Calculated properties

compound & symmetry & method & unit cell volume [Å³] & number of formula units Z \\
\hline
HgMg$_{2}$S$_{3}$ & P3m1 & PBEsol & 141.0 & 1 \\